Simulation summary

According to HSEsol, Sr7Ga16PoTe16Se16 in P1 has a formation enthalpy of -0.9 eV atom⁻¹.
According to DFT (r2SCAN), rhombohedral PtRu in R-3m has a g(EF) of 0.86 per eV per atom.
At the r2SCAN+rVV10 shifted to the HSE06 gap level, monoclinic C6N2Se2S2Cl2 in P21/c shows a zero-frequency electronic refractive index of 3.10, an electronic contribution to the dielectric constant of 9.60, a double refraction at long wavelengths of 1.503, a birefringence Δn at 589 nm of 1.318, a direct absorption onset at α = 1 μm⁻¹ of 1.19 eV and a theoretical excess of the optical onset over the energy gap of 0.11 eV.
According to a dielectric-dependent hybrid+SOC, the β-Al1.5In0.25Ga0.25O3/β-Al0.75Ga1.25O3 heterojunction grown on β-Al1.5In0.25Ga0.25O3(−201) has a conduction band lineup (β-Al0.75Ga1.25O3 measured from β-Al1.5In0.25Ga0.25O3) of -0.412 eV, a theoretical bandgap of β-Al1.5In0.25Ga0.25O3 of 6.357 eV and a theoretical bandgap of β-Al0.75Ga1.25O3 of 5.933 eV.